When NaCl-type LaSe is calculated with DFT-LDA, the density of states within about 0.2 eV of the Fermi level is 0.501 states/eV per atom, the mean Fermi velocity is 8.415 10⁵ m/s, the shear modulus (Hill average) is 32.55 GPa, the Young's modulus (Hill average) is 86.43 GPa, the elastic constant C11 is 208.4 GPa and the elastic constant C12 is 21.21 GPa.

We ran r²SCAN on Al2YLaO6 in No. 155 and found that its density is 5.95 g/cm³, its energy above competing phases is 32 meV/atom and its cohesive energy is 6.82 eV/atom.

When Ga3CuP2S2 in No. 31 (temperature: 300) is calculated with Boltzmann equation in PET-MAD, on a structure that the potential relaxed and DFT didn't, the mean lattice thermal conductivity at 300 K by the Boltzmann equation in a learned potential is 9.48 W/(m K), the lattice thermal conductivity in its best direction at 300 K by the Boltzmann equation in a learned potential is 9.92 W/(m K), the lattice thermal conductivity in its worst direction at 300 K by the Boltzmann equation in a learned potential is 8.84 W/(m K), the ratio of the best direction's lattice thermal conductivity to the worst's at 300 K by the Boltzmann equation in a learned potential is 1.12, the mean lattice thermal conductivity with one isotope of each element at 300 K by the Boltzmann equation in a learned potential is 9.54 W/(m K) and the mean width of the phonons, as a share of their frequency, at 300 K by the Boltzmann equation in a learned potential is 2.1 %.

We ran r2SCAN+rVV10 on Ag3TlSe2 in No. 12 and found that its theoretical band gap is 0.66 eV.